Formula  Space group  Method  Result
Mn2Pd3Al  P4mm  PET-OMat-S (machine-learned potential)  unit-cell volume 90.15 Å³; number of atoms in the cell 6; volume per atom 15.02 Å³
ScYGaN3  P3m1  PET-OMAD-S (machine-learned potential)  cell volume V (6 atoms) 69.43 Å³
delafossite AgAlO2  R-3m  HSE06 hybrid DFT  cell volume (hexagonal axes) 132.4 Å³; number of formula units Z 3
Cu7Al6  R-3m  r2SCAN+D3(BJ)  unit cell volume (hexagonal axes) 504.4 Å³; number of formula units Z 3
CuFeSb  P4/nmm  DFT (PBEsol)  volume of the conventional unit cell (Z = 2) 91.88 Å³
Mg2ScPb  P4/mmm  r2SCAN meta-GGA  unit cell volume (4 atoms) 90.03 Å³
Ba5O4(O2)  Cm  r2SCAN meta-GGA  unit-cell volume 444.6 Å³; number of formula units Z 2
Ca4Mg2Sb3As  Cm  PET-MAD-S 1.6 (machine-learned potential)  unit cell volume 580.9 Å³; number of formula units Z 2